Calculated properties

## cubic Ag₂PPt₃ (P4₃32)
PBEsol results
volume of the unit cell (Z = 4): 372.2 Å³

## tetragonal AsCuHfSi (P4/nmm)
r2SCAN results
unit-cell volume: 126.9 Å³
number of formula units Z: 2

## CdPd2PtO6 (Cmmm)
r2SCAN results
unit cell volume (Z = 2): 231.6 Å³
volume per atom: 11.58 Å³

## tetragonal InRu₂Y₃ (P4/mmm)
GAM results
cell volume V (Z = 1): 135.1 Å³
volume per atom: 22.52 Å³

## Co2GeSi (P21)
r2SCAN results
volume of the conventional unit cell (8 atoms): 90.00 Å³

## K2NaNbSe4 (I-42m)
HSE06 results
unit cell volume (Z = 2): 489.7 Å³

## rhombohedral TlBiS₂ (thallium bismuth sulfide) (R3̄m)
optB88-vdW results
cell volume V (hexagonal axes, Z = 3): 330.0 Å³

## ZnSe (zinc selenide)
LAK results
conventional cell volume (Z = 4): 190.8 Å³
volume per atom: 23.85 Å³

## trigonal CsSb₃Te₂ (P3̄m1)
r²SCAN+rVV10 results
cell volume (Z = 1): 212.6 Å³

## YWN3 (P21/m)
r2SCAN results
volume of the unit cell: 156.2 Å³
number of atoms in the cell: 10

## hexagonal Bi₄Hf₅ (P6₃/mcm)
r2SCAN results
conventional cell volume (18 atoms): 420.7 Å³

## HfTe (P4/nmm)
r²SCAN+D4 results
unit-cell volume: 100.8 Å³
number of atoms in the cell: 4

## trigonal AlAs₃B₂ (P3m1)
PET-MAD-S 1.6 (machine-learned potential) results
unit cell volume: 99.51 Å³
number of formula units Z: 1
volume per atom: 16.59 Å³

## triclinic As₃Ge₂HgMgP (P1)
HSE06 results
cell volume: 193.9 Å³
number of formula units Z: 1
volume per atom: 24.23 Å³

## Zr5Pb3 (P63/mcm)
HSE06 results
cell volume (Z = 2): 372.0 Å³

## In8Se7S (P3m1)
MACE-MPA-0+D3(BJ) (machine-learned potential) results
unit cell volume: 477.3 Å³
number of formula units Z: 1

## Mg4Zn3O7 (R-3m)
PBEsol results
conventional cell volume (hexagonal axes, 42 atoms): 399.7 Å³
volume per atom: 9.518 Å³

## cubic PbSn₃Te₄ (Pm3̄m)
r2SCAN results
cell volume V: 263.8 Å³
number of atoms in the cell: 8
volume per atom: 32.97 Å³

## monoclinic GeLi₂S₂Se₂Sr (C2)
r2SCAN results
unit cell volume (Z = 2): 363.0 Å³

## hexagonal HfO₃Zr₂ (P6̄2c)
HSE06 results
volume of the unit cell: 151.0 Å³
number of atoms in the cell: 12
volume per atom: 12.59 Å³

## tetragonal AlPt₆Zr (P4/mmm)
EAM (force field) results
unit cell volume: 129.0 Å³
number of atoms in the cell: 8

## trigonal Ni₂Rh₇ (P3̄1m)
HISS results
remark: doubtful
volume of the unit cell: 125.5 Å³
number of formula units Z: 1

## monoclinic Fe₂Ni₃Pd₃ (Pm)
PET-OMat-S (machine-learned potential) results
unit-cell volume (8 atoms): 102.9 Å³

## tetragonal SSiTh (I4/mmm)
r²SCAN+rVV10 results
unit cell volume (12 atoms): 260.9 Å³
volume per atom: 21.74 Å³

## monoclinic CdO₅SiSn (C2/c)
r²SCAN+SOC results
cell volume: 390.3 Å³
number of formula units Z: 4

## triclinic C₃₀H₂₂N₆ (P1̄)
r²SCAN+rVV10 results
conventional cell volume: 578.8 Å³
number of formula units Z: 1

## cubic F₇LiMo (P2₁3)
r²SCAN+U+rVV10 results
unit cell volume (36 atoms): 450.0 Å³

## hexagonal AsBeK (P6̄m2)
r2SCAN results
unit-cell volume: 68.07 Å³
number of atoms in the cell: 3

## tetragonal Ag₂HgZn₂ (I4/mmm)
r²SCAN+rVV10 results
unit cell volume: 164.6 Å³
number of atoms in the cell: 10

## orthorhombic C₃H₃S₂Br (Cmcm)
r²SCAN+D4 results
unit cell volume: 576.0 Å³
number of formula units Z: 4

## C3H5N3O8 (Cmc21)
r²SCAN+D4 results
unit cell volume: 759.2 Å³
number of atoms in the cell: 76

## β-silicon nitride (P6₃/m)
MACE-MPA-0+D3(BJ) (machine-learned potential) results
unit cell volume (Z = 2): 145.7 Å³
volume per atom: 10.41 Å³